First-principles data

PET-OMat-S (machine-learned potential) run on BaSn2 [No. 191] finished: unit cell volume (3 atoms) = 111.1 Å³
r2SCAN run on BaMg6Ag2Au2 [No. 38] finished: unit-cell volume (22 atoms) = 486.4 Å³
r2SCAN run on La3BiS2 [No. 164] finished: conventional cell volume = 174.1 Å³, number of atoms in the cell = 6, volume per atom = 29.02 Å³
HSEsol run on MoIrNi [P21/m] finished: unit cell volume = 77.63 Å³, number of atoms in the cell = 6
TPSS run on Al3P2Sb [Imm2] finished: cell volume = 280.3 Å³, number of formula units Z = 2
MACE-MPA-0 (machine-learned potential) run on Y4SeTe5 [No. 12] finished: unit-cell volume (20 atoms) = 690.0 Å³
PET-OMat-S (machine-learned potential) run on GaAlAsSb [No. 8] finished: unit cell volume (16 atoms) = 428.0 Å³, volume per atom = 26.75 Å³
r²SCAN+rVV10 run on BaBeS2 [No. 15] finished: volume of the unit cell (16 atoms) = 355.8 Å³, volume per atom = 22.24 Å³
MACE-MPA-0 (machine-learned potential) run on pyrite-type GeO2 finished: unit-cell volume = 108.5 Å³, number of atoms in the cell = 12
r2SCAN run on V4CrRu5 [No. 123] finished: cell volume (10 atoms) = 135.6 Å³, volume per atom = 13.56 Å³
HSE06 run on Mg2Sr [No. 227] finished: cell volume = 764.3 Å³, number of formula units Z = 8
r2SCAN run on YSc5Pd6 [No. 123] finished: unit cell volume = 221.0 Å³, number of formula units Z = 1
MACE-MPA-0 (machine-learned potential) run on VNi5 [P4/mmm] finished: unit cell volume (Z = 1) = 67.20 Å³, volume per atom = 11.20 Å³
r2SCAN run on CdVO3F [No. 11] finished: unit cell volume = 148.7 Å³, number of formula units Z = 2
PET-MAD-S 1.6 (machine-learned potential) run on ScZrIrAg [No. 216] finished: volume of the conventional unit cell (16 atoms) = 294.6 Å³
LDA run on CuNiSb [No. 216] finished: cell volume (Z = 4) = 184.2 Å³, volume per atom = 15.35 Å³